According to r2SCAN, hexagonal Sc<sub>3</sub>Co<sub>2</sub>ZnIn<sub>3</sub> in #189 has a total spin moment of 0.00 μB per formula unit.

According to r2SCAN, CaTe3O8 in C2/c has a total spin moment of 0.00 μB per formula unit.

According to PBE, CoAs in Pnma has a total spin moment of 0.25 μB per formula unit.

At the PBE level, tetragonal Ti<sub>4</sub>V<sub>2</sub>Cu<sub>3</sub> in #139 shows a total spin moment of 0.00 μB per formula unit.

At the r2SCAN+rVV10 level, orthorhombic La<sub>2</sub>Pd<sub>2</sub>S<sub>5</sub> in #38 shows a total spin moment of 0.00 μB per formula unit.

At the r2SCAN level, BeMoN2 in R3m shows a total spin moment of 0.00 μB per formula unit.

According to r2SCAN, monoclinic AlMo<sub>3</sub>N<sub>5</sub> in #12 (remark: the magnetic order is undecided) has a total spin moment of 0.04 μB per formula unit.

At the HSE03 level, tetragonal Co<sub>3</sub>Ni<sub>2</sub> in #123 shows a total spin moment of 7.04 μB per formula unit.

At the r2SCAN level, orthorhombic Y<sub>2</sub>CuGe in #38 shows a total spin moment of 0.00 μB per formula unit.

According to r2SCAN, hexagonal Hf<sub>4</sub>GaPb<sub>2</sub>N<sub>2</sub> in #194 has a total spin moment of 0.00 μB per formula unit.

At the r2SCAN level, DyGaNi2 in Pmma (remark: 4f moments left out) shows a total spin moment of 0.00 μB per formula unit.

According to r2SCAN, tetragonal FePd<sub>2</sub> in #139 has a total spin moment of 3.89 μB per formula unit.

At the r2SCAN level, tetragonal Sr<sub>2</sub>HfTiO<sub>6</sub> in #103 shows a total spin moment of 0.00 μB per formula unit.

According to HSE06, tetragonal Li<sub>4</sub>MnTe<sub>4</sub> in #121 (remark: another spin order may be lower) has a total spin moment of 3.00 μB per formula unit.

At the r2SCAN+D3 level, La2GaI2 in R-3m shows a total spin moment of 0.00 μB per formula unit.

According to PBEsol, tetragonal MnAuNi in #107 (remark: not the ground state) has a total spin moment of 3.90 μB per formula unit.

At the r2SCAN level, Ti3MnRh2Si3 in Amm2 shows a total spin moment of 1.20 μB per formula unit.

At the PBE level, orthorhombic YFe<sub>4</sub>Ge<sub>2</sub> in #58 shows a total spin moment of 8.3 μB per formula unit.

According to PBEsol, MnCo4Pt in P2/m (remark: another spin order may be lower) has a total spin moment of 9.87 μB per formula unit.

According to r2SCAN+rVV10, tetragonal AgCuZnGeTe<sub>4</sub> in #82 has a total spin moment of 0.00 μB per formula unit.

At the r2SCAN level, tetragonal GeO<sub>2</sub> in #141 shows a total spin moment of 0.00 μB per formula unit.

According to LDA, isoferroplatinum (Pt<sub>3</sub>Fe) (remark: not the ground state) has a total spin moment of 4.22 μB per formula unit.

At the r2SCAN+rVV10 level, orthorhombic CeBr<sub>2</sub>Cl in #63 shows a total spin moment of 0.00 μB per formula unit.

According to LDA, RuCo in Cmmm (remark: another spin order may be lower) has a total spin moment of 1.76 μB per formula unit.